Calculated properties

formula  space group  functional  hole mass (in the ab plane) [m_e]  hole mass (along c) [m_e]
HgZnS2  I-42d  DFT (r2SCAN)  0.78  0.72